Li15MnO7N [Pm]
functional: PBE0
total spin moment: 0.00 μB per formula unit